- monoclinic FeSeS [P2/m]: r²SCAN shifted to the HSE06 gap calculated E_onset − E_g 0.29 eV, E_onset (direct absorption, α = 10/μm) 2.01 eV, optical absorption coefficient for vertical transitions at a wavelength of 589 nm 20 per μm, ideal solar cell efficiency η (thickness L = 0.5 μm, direct absorption) 22.7 %
- monoclinic Mn2CuF9 [C2/m]: r²SCAN+U EFG V_zz (Cu) 24.0 ×10²¹ V/m², η of the EFG at Cu 0.03, unsigned quadrupole coupling constant (QCC) of Cu 128 MHz, position of the highest-frequency peak in the copper NQR spectrum 63.8 MHz, EFG V_zz (Mn) -4.04 ×10²¹ V/m², η of the EFG at Mn 0.02
- monoclinic TiZrZn4O8 [C2/m]: r²SCAN volume 11.3 Å³/atom
- NaHf2(AsO4)3 [R-3c], Mo on As's site, in the growth that favours it most: r²SCAN with HSE06 band edges midgap formation energy 0.25 eV
- monoclinic Na3GaH2P2O9 [C2/m]: HSE06 calculated electronic band gap 6.09 eV
- TaCo2Pd [Pmmn]: r²SCAN reflectivity R(λ = 589 nm) 54.86 %, refractive index at 589 nm 3.922, 589 nm extinction coefficient 3.245, refractive index at 193 nm 1.262, 193 nm extinction coefficient 2.148
- trigonal RbHf12B16Bi7 [P3m1]: r²SCAN+rVV10 volume 16.7 Å³/atom
- tetragonal Al4Ga3As7 [I-4m2]: PET-MAD-S 1.6+D3(BJ) (machine-learned potential) lowest optical-branch frequency at the BZ center (negative for an imaginary mode) 49.16 1/cm, orientation-averaged phonon thermal conductivity at 300 K 32.85 W m⁻¹ K⁻¹, phonon thermal conductivity κ_ph in the plane normal to c at 300 K 38.65 W m⁻¹ K⁻¹, orientation-averaged phonon thermal conductivity at 300 K for isotopically pure material 33.23 W m⁻¹ K⁻¹
- tetragonal GaRu5Hf2Si2 [P4/mbm]: r²SCAN ratio of absorption cross-section to particle volume for a small sphere suspended in water at wavelengths of 400 to 700 nm 8.9 μm²/μm³, ratio of absorption cross-section to particle volume for a small sphere suspended in water at wavelengths of 700 to 1350 nm 3.0 μm²/μm³
- tetragonal OsRb2Br6 [I4/mmm]: r²SCAN+rVV10 convex hull distance ΔE_hull 0.0 meV per atom, cohesion energy 3.22 eV per atom, crystal density 5.03 g/cm^3, DFT+SOC formation energy -1.086 eV per atom
- ZnSe(100) (F-43m)/AlAs(100) (F-43m) heterojunction, fit 2: r²SCAN+rVV10 with HSE06 band edges (remark: this method missed its lab check) CBM of ZnSe relative to AlAs 0.25 eV
- cubic SnS2 (tin(IV) sulfide) [Fd-3m]: r²SCAN m*_DOS (electrons) 0.96 m0, CB effective density of states at 300 K 2.3e+19 cm⁻³, energy separation between the two lowest conduction bands 0.00 eV, hole eff. mass 1.0 m0, density of states effective mass of holes 8.9 m0, effective density of states in the valence band at 300 K 6.6e+20 cm⁻³